Computed values

nisbite (nickel diantimonide), (010) surface, terminated by Sb over Ni / r²SCAN / work function: 4.63 eV
SrLaZr2O6 [I-42m] / HSE06 / average DOS within approximately ±0.2 eV of the Fermi level: 0.266 states/eV per atom